Simulation summary

HSE06 with spin-orbit coupling run on RbZnSb (space group P63/mmc) finished: CB-edge spin splitting Δc from HSE06 = 0.000 meV, HSE06 band-gap energy (SOC included) = 0.92 eV, HSE06 spin splitting at the valence band maximum = 0.000 meV, CBM Rashba splitting coefficient calculated with HSE06 = 0.00 eV Å, VBM Rashba splitting coefficient calculated with HSE06 = 0.00 eV Å, direct–fundamental bandgap difference ΔEg in HSE06 with SOC = 0.00 eV